Computed values

| formula | symmetry | theory | width of hyperbolic range [eV] | mean interband ε2 from 800 to 2500 nm |
|---|---|---|---|---|
| CaAg2Zn9 | R-3m | r²SCAN | 0.00 | 57 |
| Al2Ca3 | #15 | r²SCAN | 0.00 | 34 |
| Ir3RhHf4 | #139 | r²SCAN | 0.00 | 39 |
| Zn6Sr2Ge3 | #189 | r²SCAN | 0.14 | 15 |